r2SCAN meta-GGA predicts that the (010) facet of SrY9Ga2S8 [P2/m] (remark: on the Sr2Y3GaS4 side of (010), N next to Y, H to Ga, Sr and Y) has an energy of NH3's fragments side by side in r2SCAN of -1.09 eV.
r2SCAN meta-GGA predicts that the (112) facet of LiLaCuGe2 [I-4m2] (remark: on (112), N next to La and Li, H to Ge, La and Li) has an energy of NH3's fragments side by side in r2SCAN of -1.05 eV.